Calculated properties

Mn3Ga (space group Pm-3m); DFT (LDA); net magnetic moment μ: 0.95 μB per atom [experimental value: Mn3Ga (D0_22, I4/mmm): saturation moment per atom 0.1 μB]
Ag3ClF5 (space group C2/m); DFT-r2SCAN; Drude plasma energy ħΩ_p: 1.16 eV; Fermi velocity v_F (rms): 1.91 ×10⁵ m/s; λ × ρ_0: 77.3 ×10⁻¹⁶ Ω m²; minimum plasma frequency: 0.51 eV; Drude plasma energy (maximum over directions): 1.48 eV; product of resistivity and electron mean free path along the most favourable axis: 43.6 ×10⁻¹⁶ Ω m²